PBEsol run on orthorhombic NiSi in Pnma, orthorhombic finished: volume of the conventional unit cell (Z = 4) = 94.89 Å³, volume per atom = 11.86 Å³
PBEsol run on Cu6Pb in R-3m, rhombohedral finished: volume of the conventional unit cell (hexagonal axes) = 286.6 Å³, number of formula units Z = 3
r²SCAN run on NiAs-type BaO in P63/mmc, hexagonal finished: volume of the conventional unit cell = 82.09 Å³, number of atoms in the cell = 4
r²SCAN run on BeCdSeTe in P-4m2, tetragonal finished: volume of the conventional unit cell = 203.5 Å³, number of formula units Z = 2